Simulation summary

H3C-Si-NH-Si-CH3 dimer configuration (strain ε = +1%) / Quantum ESPRESSO (PBE, equivalent core) / Si 2p binding energy shift of the left atom 0.92 eV / ΔBE(Si 2p, right atom) 0.92 eV